Calculations on InAlGa2P3As (Pm) with PBEsol+D3 yield a cell volume V (8 atoms) of 175.4 Å³.
With DFT-r2SCAN, we obtain for orthorhombic UFeS₃ (Cmcm) (remark: doubtful: it relaxed to a cell whose proportions differ from the given one's by over 8%) a conventional cell volume of 384.5 Å³ and a number of formula units Z of 4.
Calculations on Ga3Al2As3Sb2 (I-4m2) with PET-OMat-S (machine-learned potential) yield a unit cell volume (20 atoms) of 524.5 Å³.
With DFT-r2SCAN, we obtain for Si2N2O (Imm2) a unit cell volume of 119.7 Å³ and a number of atoms in the cell of 10.
With DFT-r2SCAN, we obtain for La2SnS5 (Pbam) a volume of the unit cell (16 atoms) of 364.5 Å³.
Calculations on orthorhombic Mo₃Pt₅ (Cmmm) with MEAM (force field) (remark: doubtful: it relaxed to a cell whose proportions differ from the given one's by over 8%) yield a volume of the unit cell (Z = 2) of 237.2 Å³.
With DFT-r2SCAN, we obtain for hexagonal Hf₅AlC₂ (P6̄m2) a conventional cell volume of 137.6 Å³ and a number of formula units Z of 1.
Calculations on cubic GdBi (Fm3̄m) with r2SCAN+D4 yield a unit cell volume (Z = 4) of 257.4 Å³.